DFT results

crystal  symmetry  theory  electron population outside the atomic regions per formula unit
Y8Zn2S  C2/m  r²SCAN  0.07
Ba6As3O  Cmc2_1  r²SCAN+rVV10  0.10
Mg14CoNi  Amm2  r²SCAN  0.28
Sr6TeS4  Cmcm  r²SCAN+rVV10  0.37
Sc5Pd3  P6_3/mcm  r²SCAN  0.26
Sr4S3  R-3m  r²SCAN+rVV10  0.81
Ca6Cu2Sn  Immm  r²SCAN  1.05
Er5Sb3  Pnma  r²SCAN+rVV10  0.13